First-principles data

We ran r2SCAN on Co (P4_132) and found that its elastic modulus c11 is 286 GPa, its elastic modulus c12 is 186 GPa and its elastic modulus c44 is 96.8 GPa.
We ran HSE06+D3 on a freestanding sheet of LaBrI2 (Cmcm) (layer count 1) and found that its cleaving energy is 0.15 J m⁻².
When Ag2SrSiSe4 (I222) is calculated with r²SCAN+rVV10, the ΔE_hull is 0.0 meV atom⁻¹, the cohesive energy (E_coh) is 3.85 eV atom⁻¹ and the calculated density is 5.47 g/cm^3.
When NiCdC2O6 (R-3) (+1% (0001) biaxial strain) is calculated with HSE06, the lattice constant a is 4.807 Å, the cell length c is 15.51 Å, the calculated density is 4.673 g/cm^3, the average nearest-neighbor distance is 1.466 Å, the shortest C nearest-neighbour distance is 1.281 Å and the maximum distance from C to its first-shell neighbors is 1.281 Å.
We ran r2SCAN on ZnCaSi (P6_3/mmc) and found that its free-carrier plasma energy without interband screening is 1.56 eV, its smallest principal value of unscreened ħω_p is 1.22 eV, its first (lowest) plasmon energy is 13.70 eV, its solar absorptance of an opaque sample is 50 %, its luminous transmittance T_lum for a 10 nm thin film is 18 % and its width of the hyperbolic region is 0.00 eV.
When In6LaCa5 (Cmmm) is calculated with r2SCAN, the ħω_p is 4.48 eV, the Fermi-surface rms average of vF is 7.06 ×10⁵ m/s, the product of resistivity and mean free path is 18.1 ×10⁻¹⁶ Ω m², the minimum plasma energy ħω_p is 4.16 eV, the largest principal value of ωp is 4.77 eV and the ρλ along the most favorable axis is 15.9 ×10⁻¹⁶ Ω m².
We ran r²SCAN+rVV10 on NpRa2S6 (P4_2/nmc) and found that its atomic volume is 27.0 Å^3/atom.
When the (100) face of In3AsP2 (Imm2) is calculated with r2SCAN, the specific surface energy is 0.67 J m⁻².
When ScMnZn4 (F-43m) is calculated with r2SCAN, the zz component of the Sc electric-field-gradient tensor in its principal axis system is -0.51 ×10²¹ V/m², the EFG asymmetry (Sc) is 0.00, the magnitude of the Sc quadrupole coupling constant is 2.71 MHz, the highest Sc NQR frequency is 0.580 MHz, the zz component of the Mn electric-field-gradient tensor in its principal axis system is -0.29 ×10²¹ V/m² and the EFG asymmetry (Mn) is 0.00.
We ran r2SCAN on Mn3P (I-4) and found that its partial DOS of Mn 3d states at EF per eV and Mn atom is 0.65 and its partial DOS of P 3p states at EF per eV and P atom is 0.15.
We ran DD-RSH-CAM on the point defect O_H (12-fold site) in Ba2H3Br (P-3m1) (doped with 8.33% oxygen) and found that its theoretical electronic gap between occupied and empty levels is 0.000 eV.
We ran r2SCAN on YCo2ZnGe2 (P-3m1) and found that its zz component of the Zn electric-field-gradient tensor in its principal axis system is 5.57 ×10²¹ V/m², its EFG asymmetry (Zn) is 0.02, its magnitude of the Zn quadrupole coupling constant is 16.4 MHz, its highest Zn NQR frequency is 4.93 MHz, its zz component of the Ge electric-field-gradient tensor in its principal axis system is -1.16 ×10²¹ V/m² and its EFG asymmetry (Ge) is 0.25.